First-principles data

Rb2Ge2Cl3Br3 (P-4m2, tetragonal) was studied in SevenNet-l3i5 (machine-learned potential), where its unit-cell volume equals 321.2 Å³ and its number of formula units Z equals 1.